Computed values

Ba4Zn3CdO4S4 in Cm by SevenNet-0+D3(BJ) (machine-learned potential) -> unit cell volume 709.9 Å³, number of formula units Z 2